First-principles data

Formula  Space group  Method  Re ε_r at 633 nm wavelength  ε_2 at 633 nm
AgCuLa₂  Pmc2₁, orthorhombic  r2SCAN meta-GGA  -8.8  13
ordered Ag₃In₀.₂₅Al₀.₇₅  P4/mmm, tetragonal  r2SCAN meta-GGA  -18  12
Au₂LaSc  P4/mmm, tetragonal  r2SCAN meta-GGA  -2.3  14
Ca₃Pd₄Y₃  Amm2, orthorhombic  r2SCAN meta-GGA  -5.3  13
IrNbPtW  Pmmm, orthorhombic  r2SCAN meta-GGA  5.6  34
MgPd₄Ta  C2/m, monoclinic  r2SCAN meta-GGA  2.6  22
MnZn₃  P6₃/mmc, hexagonal  r2SCAN meta-GGA  -4.8  11
AuHf₂Pd₂  Cmcm, orthorhombic  r2SCAN meta-GGA  4.2  10
La₄N₁₀W₃  I4/mmm, tetragonal  r2SCAN meta-GGA  11  7.8
GaZnZr₂  P4/mmm, tetragonal  r2SCAN meta-GGA  0.97  18
As₂Pd₂Sr  P4/mmm, tetragonal  r2SCAN meta-GGA  2.4  12
Ba3MgIn  Cmcm  r2SCAN meta-GGA  -2.8  12
Nb₂RhV  P4₂/mmc, tetragonal  r2SCAN meta-GGA  -6.4  37
Ca2PdAl  R3m  r2SCAN+rVV10  -8.9  4.4
Pt₂Si₂Th  P4/nmm, tetragonal  r2SCAN meta-GGA  6.0  19
MgNiSb  Pnma  r2SCAN meta-GGA  7.8  9.9
AlCoTiZn  F4̄3m, cubic  r2SCAN meta-GGA  6.4  22
AuHfPd  P4/nmm, tetragonal  r2SCAN meta-GGA  12  11
Bi₂Sc₃Se  C2/m, monoclinic  r2SCAN+rVV10  7.7  12
Mo₂Nb₆Ta  C2/m, monoclinic  r2SCAN meta-GGA  -2.9  23
Ge₄Ni₄Pr₃  Immm, orthorhombic  r2SCAN meta-GGA  -3.4  13
MnRh  Cmmm  r2SCAN meta-GGA  -1.7  35
Ru2MnSi  P4/mmm  r2SCAN meta-GGA  8.9  24
Mo₃NiRh₄  I4/mmm, tetragonal  r2SCAN meta-GGA  -3.8  44